Simulation summary

DFT (r2SCAN) gives magnesium rhodium antimonide (Mg$_{2}$Rh$_{3}$Sb) [P$\bar{3}$m1] (remark: metallic, and in good metals electrons carry most of the heat) a Pugh's ductility index (B/G) of 2.07, a longitudinal sound velocity of 5.42 km/s, a S-wave velocity V$_{S}$ of 2.94 km/s, an average acoustic velocity of 3.28 km/s, a characteristic Debye temperature Θ of 394 K and a minimum lattice thermal conductivity of 1.0 W/(m K). DFT (r2SCAN) predicts that Ba$_{2}$TaOS$_{3}$ [Immm] has a number of electrons in occupied 3p states per S atom of 5.0 and a DOS-weighted average of E − E$_{F}$ over occupied S 3p states of -3.73 eV. r²SCAN+U predicts that yttrium cobalt titanium oxide (Y$_{2}$CoTiO$_{6}$) [P2$_{1}$/c] (300 K) has a single-grain lattice thermal conductivity κ$_{l}$ (a axis, 100 nm grain) of 3.4 W/(m K), a lattice thermal conductivity along the b axis within a single 100 nm grain of 3.3 W/(m K) and a c-axis κ$_{ph}$ within one 100 nm crystallite of 3.1 W/(m K). r²SCAN with the coupling to phonons predicts that the Ba-Pb compound BaPb [Cmcm] has a r2SCAN Sommerfeld coefficient of 1.49 mJ/(mol K²). DFT (r2SCAN) gives Cs$_{3}$BiSb$_{2}$O$_{6}$ [P$\bar{3}$m1] an energy above the ground-state hull of 11 meV atom⁻¹, an E$_{coh}$ per atom of 3.77 eV/atom, a theoretical density of 5.70 g/cm3 and a formation energy with SOC of -1.519 eV/atom. DFT (r2SCAN) gives a neutral V$_{\mathrm{Ga}}$ center in Pd-Ga compound Pd$_{7}$Ga$_{3}$ [C2/m] (4i site at (0.19, 0, 0.16), Ga-rich conditions) an unrelaxed E$_{form}$ of 2.63 eV and a ΔM$_{tot}$ of 0.0 μ_B. r²SCAN+U predicts that Sr2YCu2FeO7 [Ima2] has a formation enthalpy of -2.3 eV/atom. DFT (r2SCAN) gives strontium zinc tantalum oxide (Sr$_{3}$ZnTa$_{2}$O$_{9}$) [P$\bar{3}$m1] a d$_{NN}$(Ta–O) of 1.91 angstrom, a d$_{NN}$(Zn–O) of 2.06 angstrom and a d$_{NN}$(Sr–O) of 2.82 angstrom. r²SCAN+rVV10 predicts that PuBr2Cl5 [C2/m] has a band center ε_3p − E$_{VBM}$ of occupied Cl states of -2.39 eV. DFT (r2SCAN) gives SrAuZn [Pnma] an avg. Bader vol. (Sr) of 19.3 Å3, an avg. Bader vol. (Au) of 31.9 Å3 and an avg. Bader vol. (Zn) of 19.8 Å3. hybrid DFT (HSE06) predicts that a Sn$_{\mathrm{Al}}$ center in hexagonal close-packed Al (substitution level 1/48) (remark: doubtful) has a substitution energy E$_{sub}$ of 0.9 eV. DFT (r2SCAN) predicts that the (101) face of Co-Zn-Ga compound Co$_{2}$ZnGa [I4/mmm] (outermost layer half a plane of Zn, subsurface Co) has an outward relaxation of surface Zn atoms relative to the slab center of -0.02 angstrom. r²SCAN+rVV10 gives C10H14N8O2 [P-1] a VB1–VB2 splitting of 0.83 eV. MACE-MPA-0 (machine-learned potential) gives Ti2NbPd8 [C2/m] a shear modulus (VRH average) of 59.56 GPa, a polycrystalline Young's modulus (Hill) of 159.7 GPa, a ν$_{H}$ of 0.341, a polycrystalline longitudinal elastic wave velocity v$_{l}$ of 4.951 km/s, a transverse wave speed c$_{T}$ in a polycrystalline solid of 2.433 km/s and a θ$_{D}$^el of 325.5 K. r²SCAN + SOC gives p-type conduction in barium antimonide (Ba$_{5}$Sb$_{4}$) [Cmce] (remark: The undoped crystal's own electrons and holes change the coefficient by 10 μV/K or more up to 10¹⁹ per cm³ at 600 K and up to 10²⁰ at 900 K, and the second set's often at heavier doping and lower temperature too. Those values hang on the gap, and on giving electrons and holes the same relaxation time. r2SCAN usually makes a gap too narrow. HSE06 gives these bands a gap of 0.69 eV) a S at carrier concentration 1e+18 cm⁻³ and T = 900 K of 69 μV/K, a S at carrier concentration 1e+19 cm⁻³ and T = 900 K of 114 μV/K, a S at carrier concentration 1e+20 cm⁻³ and T = 900 K of 193 μV/K and a S at carrier concentration 1e+21 cm⁻³ and T = 900 K of 43 μV/K. r²SCAN+SOC gives the Sc-Ni-Al compound ScNiAl [P31m] an electronic DOS in a window of about ±0.4 eV centered on the Fermi energy of 0.674 states/eV per atom. DFT (r2SCAN) predicts that the Sr-Ir-Cu-Sn compound Sr$_{2}$Ir$_{3}$CuSn$_{4}$ [P$\bar{4}$m2] has a formation enthalpy of -0.5 eV/atom. DFT (r2SCAN) gives the Sr-Sc-Pt-Zn compound SrScPt$_{2}$Zn$_{2}$ [P$\bar{3}$m1] an ε$_{2}$^inter(0.5 eV) of 42, an ε$_{2}$^inter(0.75 eV) of 24, an ε$_{2}$^inter(1 eV) of 16, an ε$_{2}$^inter(1.25 eV) of 16, an ε$_{2}$^inter(1.5 eV) of 16 and an ε$_{2}$^inter(2 eV) of 14. r²SCAN+U+rVV10 gives MoO(PO$_{4}$) [P4/n] a stiffness coefficient c$_{11}$ of 238 GPa, a stiffness coefficient c$_{12}$ of 4.4 GPa, a stiffness coefficient c$_{13}$ of 34.2 GPa, a stiffness coefficient c$_{33}$ of 68.8 GPa, a stiffness coefficient c$_{44}$ of 46.5 GPa and a stiffness coefficient c$_{66}$ of 57.6 GPa. isotropic Eliashberg theory in r²SCAN predicts that nickel silicide (Ni$_{3}$Si$_{4}$) [R$\bar{3}$m] has an isotropic Eliashberg T$_{c}$ of 0.7 K. r²SCAN+U gives Tl2Co3RuF12 [C2/m] a mean Ru spin moment together with the spin it induces in its surroundings of 2 μ_B. DFT (r2SCAN) predicts that Sc$_{4}$Se$_{2}$S [Cmmm] has a bulk modulus B of 78 GPa. r²SCAN+rVV10 shifted to the HSE06 gap gives C$_{11}$H$_{19}$Cl$_{2}$NO$_{3}$RuS$_{2}$ [P$\bar{1}$] a long-wavelength limit of the optical refractive index n$_{∞}$ of 1.82, an ε$_{∞}$ of 3.33, a refractive index at a wavelength of 589 nm of 1.98, a birefringence Δn at long wavelengths of 0.267, a Δn(589 nm) of 0.555 and a direct optical absorption onset E$_{onset}$ at 1 μm⁻¹ of 2.27 eV. r²SCAN+rVV10 with HSE06 band edges predicts that a Eu$_{\mathrm{Bi}}$ center in Bi$_{2}$TeS$_{2}$ [R3m] (site 3a: 0 0 0.21) has a zero-phonon energy for hole capture at a centre of charge -1 of 0.65 eV, a relaxation energy for hole capture in charge state -1 of 0.13 eV, a luminescence band maximum for radiative capture of a hole by the defect with charge -1 of 0.51 eV and a luminescence band width at 300 K for capture of a hole by the defect with charge -1 of 0.20 eV.